compound & space group & method & interband ε2 (0.5 eV) & interband ε2 (0.75 eV) & interband ε2 (1 eV) & interband ε2 (1.25 eV) & interband ε2 (1.5 eV) & interband ε2 (2 eV) \\
\hline
B2 PdIn & - & DFT (r2SCAN) & 5.2 & 1.6 & 0.91 & 1.3 & 2.3 & 5.0 \\
La2NiPt6Ge & C2/m & DFT (r2SCAN) & 49 & 35 & 37 & 36 & 33 & 25 \\